1. Ti2VIr (P4/mmm): r2SCAN ΔE_hull 80 meV per atom, cohesive energy Ec 5.88 eV/atom, electronic density of states at the Fermi level N(EF) 0.68 per eV per atom, unenhanced Sommerfeld coefficient γ 6.36 mJ/(mol K²), density 9.36 g/cm3, ΔEf with SOC -0.584 eV/atom
2. FrPd2Sb (Pmmn): r²SCAN+rVV10 ΔE_hull 0.0 meV per atom, electronic density of states at the Fermi level N(EF) 0.42 per eV per atom, unenhanced Sommerfeld coefficient γ 4.00 mJ/(mol K²), density 7.86 g/cm3, ΔEf with SOC -0.458 eV/atom
3. Sc5Ge3S (P63/mcm): r2SCAN ΔE_hull 0.0 meV per atom, cohesive energy Ec 5.06 eV/atom, electronic density of states at the Fermi level N(EF) 0.60 per eV per atom, unenhanced Sommerfeld coefficient γ 12.69 mJ/(mol K²), density 4.58 g/cm3
4. Y3PtZn2 (P-3m1): r2SCAN ΔE_hull 22 meV per atom, cohesive energy Ec 4.20 eV/atom, electronic density of states at the Fermi level N(EF) 0.54 per eV per atom, unenhanced Sommerfeld coefficient γ 7.62 mJ/(mol K²), density 7.48 g/cm3, ΔEf with SOC -0.696 eV/atom
5. Ni5Ga3 (Cmmm): r2SCAN ΔE_hull 0.0 meV per atom, cohesive energy Ec 4.33 eV/atom, electronic density of states at the Fermi level N(EF) 0.48 per eV per atom, unenhanced Sommerfeld coefficient γ 9.12 mJ/(mol K²), density 9.08 g/cm3
6. Sc2MnFeGe2 (Ibam): r2SCAN ΔE_hull 13 meV per atom, cohesive energy Ec 4.58 eV/atom, electronic density of states at the Fermi level N(EF) 0.34 per eV per atom, unenhanced Sommerfeld coefficient γ 4.80 mJ/(mol K²), density 5.62 g/cm3
7. YSc2MgPd4 (R-3m): r2SCAN ΔE_hull 37 meV per atom, cohesive energy Ec 4.62 eV/atom, electronic density of states at the Fermi level N(EF) 0.59 per eV per atom, unenhanced Sommerfeld coefficient γ 11.12 mJ/(mol K²), density 7.13 g/cm3
8. Ag2PuS3 (Immm): r2SCAN ΔE_hull 17 meV per atom, cohesive energy Ec 3.94 eV/atom, electronic density of states at the Fermi level N(EF) 0.46 per eV per atom, unenhanced Sommerfeld coefficient γ 6.54 mJ/(mol K²), density 7.41 g/cm3, ΔEf with SOC -0.964 eV/atom
9. BaZnSb2 (I4/mmm): r²SCAN+rVV10 ΔE_hull 7 meV per atom, cohesive energy Ec 3.12 eV/atom, electronic density of states at the Fermi level N(EF) 0.13 per eV per atom, unenhanced Sommerfeld coefficient γ 1.20 mJ/(mol K²), density 6.23 g/cm3, ΔEf with SOC -0.751 eV/atom [measured: density = 6.12 g/cm³ (SrZnBi2 type, single crystal, X-ray density, X-ray diffraction)]
10. In7GaBi4 (C2/m): r²SCAN+rVV10 ΔE_hull 103 meV per atom, cohesive energy Ec 2.57 eV/atom, electronic density of states at the Fermi level N(EF) 0.42 per eV per atom, unenhanced Sommerfeld coefficient γ 11.9 mJ/(mol K²), density 7.90 g/cm3, ΔEf with SOC 0.082 eV/atom
11. Pd5Si (C2/m): r2SCAN ΔE_hull 9 meV per atom, cohesive energy Ec 4.60 eV/atom, electronic density of states at the Fermi level N(EF) 0.47 per eV per atom, unenhanced Sommerfeld coefficient γ 6.72 mJ/(mol K²), density 10.65 g/cm3 [measured: Pd5Si (monoclinic, P21): density = 10.76 g/cm³ (calculated from X-ray cell)]
12. Mg6PtGa2 (P-62m): r2SCAN ΔE_hull 19 meV per atom, cohesive energy Ec 2.76 eV/atom, electronic density of states at the Fermi level N(EF) 0.35 per eV per atom, unenhanced Sommerfeld coefficient γ 7.47 mJ/(mol K²), density 4.65 g/cm3, ΔEf with SOC -0.351 eV/atom
13. Pd5Zn2In (I4/mmm): r2SCAN ΔE_hull 0.0 meV per atom, cohesive energy Ec 3.80 eV/atom, electronic density of states at the Fermi level N(EF) 0.28 per eV per atom, unenhanced Sommerfeld coefficient γ 5.20 mJ/(mol K²), density 10.81 g/cm3
14. Ca2Pt2ZnIn3 (Cm): r2SCAN ΔE_hull 19 meV per atom, cohesive energy Ec 3.79 eV/atom, electronic density of states at the Fermi level N(EF) 0.42 per eV per atom, unenhanced Sommerfeld coefficient γ 7.92 mJ/(mol K²), density 8.39 g/cm3, ΔEf with SOC -0.756 eV/atom
15. La2Pd3Ge4Si (P-4m2): r2SCAN ΔE_hull 73 meV per atom, cohesive energy Ec 4.79 eV/atom, electronic density of states at the Fermi level N(EF) 0.38 per eV per atom, unenhanced Sommerfeld coefficient γ 8.9 mJ/(mol K²), density 7.79 g/cm3
16. NaCl-type scandium phosphide (ScP): r2SCAN ΔE_hull 0.0 meV per atom, cohesive energy Ec 5.40 eV/atom, electronic density of states at the Fermi level N(EF) 0.10 per eV per atom, unenhanced Sommerfeld coefficient γ 0.48 mJ/(mol K²), density 3.35 g/cm3 [measured: cohesive energy = 1062 kJ/mol (heats of formation), density = 3.364 g/cm³ (X-ray)]
17. Nb2As (Pmma): r2SCAN ΔE_hull 5 meV per atom, cohesive energy Ec 5.88 eV/atom, electronic density of states at the Fermi level N(EF) 0.43 per eV per atom, unenhanced Sommerfeld coefficient γ 3.03 mJ/(mol K²), density 8.41 g/cm3
18. Pd6InSn (P4/mmm): r2SCAN ΔE_hull 17 meV per atom, cohesive energy Ec 4.27 eV/atom, electronic density of states at the Fermi level N(EF) 0.63 per eV per atom, unenhanced Sommerfeld coefficient γ 11.84 mJ/(mol K²), density 11.31 g/cm3, ΔEf with SOC -0.480 eV/atom
19. Sr2GeTeSe5 (Cmc21): r²SCAN+rVV10 ΔE_hull 94 meV per atom, cohesive energy Ec 3.76 eV/atom, electronic density of states at the Fermi level N(EF) 0.11 per eV per atom, unenhanced Sommerfeld coefficient γ 2.25 mJ/(mol K²), density 5.12 g/cm3, ΔEf with SOC -1.094 eV/atom
20. Ti2Mo13 (P-1): r2SCAN ΔE_hull 0.0 meV per atom, cohesive energy Ec 5.60 eV/atom, electronic density of states at the Fermi level N(EF) 0.50 per eV per atom, unenhanced Sommerfeld coefficient γ 17.7 mJ/(mol K²), density 9.52 g/cm3
21. TaMn2Pt (P4/mmm): r2SCAN ΔE_hull 98 meV per atom, cohesive energy Ec 5.40 eV/atom, electronic density of states at the Fermi level N(EF) 0.48 per eV per atom, unenhanced Sommerfeld coefficient γ 4.48 mJ/(mol K²), density 13.75 g/cm3, ΔEf with SOC -0.379 eV/atom
22. CrPd6Zn5 (Cmmm): r2SCAN ΔE_hull 11 meV per atom, cohesive energy Ec 3.46 eV/atom, electronic density of states at the Fermi level N(EF) 0.25 per eV per atom, unenhanced Sommerfeld coefficient γ 7.2 mJ/(mol K²), density 9.97 g/cm3
23. Ca8Mg2Cu (C2/m): r2SCAN ΔE_hull 62 meV per atom, cohesive energy Ec 2.18 eV/atom, electronic density of states at the Fermi level N(EF) 1.09 per eV per atom, unenhanced Sommerfeld coefficient γ 28.3 mJ/(mol K²), density 1.88 g/cm3
24. Pd4Zn2GaSn (P4/mmm): r2SCAN ΔE_hull 57 meV per atom, cohesive energy Ec 3.71 eV/atom, electronic density of states at the Fermi level N(EF) 0.37 per eV per atom, unenhanced Sommerfeld coefficient γ 6.96 mJ/(mol K²), density 10.27 g/cm3, ΔEf with SOC -0.526 eV/atom
25. PdCu2Ga3 (Pmc21): r2SCAN ΔE_hull 54 meV per atom, cohesive energy Ec 3.64 eV/atom, electronic density of states at the Fermi level N(EF) 0.23 per eV per atom, unenhanced Sommerfeld coefficient γ 3.24 mJ/(mol K²), density 8.64 g/cm3
26. MgHfRhPt (F-43m): r2SCAN ΔE_hull 28 meV per atom, cohesive energy Ec 5.76 eV/atom, electronic density of states at the Fermi level N(EF) 0.59 per eV per atom, unenhanced Sommerfeld coefficient γ 5.60 mJ/(mol K²), density 12.66 g/cm3, ΔEf with SOC -0.954 eV/atom
27. Sc2ZrAl2 (Cmcm): r2SCAN ΔE_hull 51 meV per atom, cohesive energy Ec 4.58 eV/atom, electronic density of states at the Fermi level N(EF) 0.27 per eV per atom, unenhanced Sommerfeld coefficient γ 3.15 mJ/(mol K²), density 3.86 g/cm3
28. La6Rh3Au (P21/m): r2SCAN ΔE_hull 10 meV per atom, cohesive energy Ec 5.04 eV/atom, electronic density of states at the Fermi level N(EF) 0.57 per eV per atom, unenhanced Sommerfeld coefficient γ 13.4 mJ/(mol K²), density 7.49 g/cm3, ΔEf with SOC -0.707 eV/atom
29. Mn3Pt (P-4m2): r2SCAN ΔE_hull 12 meV per atom, cohesive energy Ec 4.31 eV/atom, electronic density of states at the Fermi level N(EF) 0.59 per eV per atom, unenhanced Sommerfeld coefficient γ 5.52 mJ/(mol K²), density 10.25 g/cm3, ΔEf with SOC -0.460 eV/atom
30. Sc3OsAl3Si2 (P-62m): r2SCAN ΔE_hull 0.0 meV per atom, cohesive energy Ec 5.26 eV/atom, electronic density of states at the Fermi level N(EF) 0.21 per eV per atom, unenhanced Sommerfeld coefficient γ 4.50 mJ/(mol K²), density 4.98 g/cm3, ΔEf with SOC -0.782 eV/atom
31. La3Ga3Ge (Imm2): r2SCAN ΔE_hull 58 meV per atom, cohesive energy Ec 4.26 eV/atom, electronic density of states at the Fermi level N(EF) 0.61 per eV per atom, unenhanced Sommerfeld coefficient γ 10.01 mJ/(mol K²), density 6.33 g/cm3
32. PdAu5Zn6 (Immm): r2SCAN ΔE_hull 8 meV per atom, cohesive energy Ec 2.79 eV/atom, electronic density of states at the Fermi level N(EF) 0.24 per eV per atom, unenhanced Sommerfeld coefficient γ 7.0 mJ/(mol K²), density 13.4 g/cm3, ΔEf with SOC -0.291 eV/atom